Ba2NdMoO6 in #2; r2SCAN+U; C11 177 GPa; C12 103 GPa; C13 119 GPa; C22 189 GPa; C23 105 GPa; C33 195 GPa
LaNi2ZnAl4 in #71; DFT (r2SCAN); dip position in the reflection spectrum 600 nm; dip reflectivity R_dip 49 %
CaV(BO3)2 in P-1, at 600 K; r2SCAN+U; a-axis phonon thermal conductivity κ_ph 5.4 W/(m K); b-direction phonon thermal conductivity k_ph 5.5 W/(m K); lattice thermal conductivity along the c axis 3.4 W/(m K)
Ag16Mg7CdO32 in #82; hybrid DFT (HSE06); calculated band gap 2.3 eV